Task: estimate the rVV10 result for SnSTe (C2/m) (-1.6% biaxial strain in the (100) plane).
Answer: average volume per atom 29 Å3/atom

Task: estimate the r2SCAN result for tetragonal NiPt2Ag (P4/mmm).
Answer: magnetic moment on the nickel atom 1.10 Bohr magnetons and magnetic moment on the platinum atom 0.30 Bohr magnetons